{"formula": "15R-ZnS", "sg": "R3m", "xc": "r²SCAN", "unit cell volume (hexagonal axes, 30 atoms) [Å³]": 587.4}
{"formula": "phenanthrene (C14H10)", "xc": "HSE06+D3(BJ)", "volume of the conventional unit cell (48 atoms) [Å³]": 458.4}
{"formula": "intermetallic Sc2AgGa", "sg": "Fm-3m", "xc": "GGA-PBEsol", "unit cell volume (Z = 4) [Å³]": 302.3, "volume per atom [Å³]": 18.90}
{"formula": "intermetallic TiNiZn2", "sg": "Fm-3m", "xc": "r²SCAN", "cell volume V (16 atoms) [Å³]": 209.8}
{"formula": "V3MoO6 (vanadium molybdenum oxide)", "sg": "R3", "xc": "r²SCAN", "cell volume V (hexagonal axes, 30 atoms) [Å³]": 308.4, "volume per atom [Å³]": 10.28}
{"formula": "Tl3Rh2NpSe6", "sg": "C2/m", "xc": "r²SCAN", "conventional cell volume [Å³]": 594.7, "number of atoms in the cell": 24}
{"formula": "intermetallic MgHfPd3", "sg": "Cm", "xc": "r²SCAN", "volume of the conventional unit cell (10 atoms) [Å³]": 163.9}
{"formula": "arsenic(III) selenide", "sg": "C2/m", "xc": "PBE+D4", "unit cell volume [Å³]": 461.4, "number of atoms in the cell": 20}